DFT results

tephroite (Mn₂SiO₄), evaluated at temperature T = 600 K by r2SCAN+U → Λ_median of heat-carrying phonons 8.8 nm, median group speed of heat-conducting phonon modes 3.2 km s⁻¹, median τ_ph (heat carriers) 2.3 ps